Formula	Space group	Theory	Cell volume V (70 atoms) [Å³]
Bi2SeS2	P321	rev-vdW-DF2	1986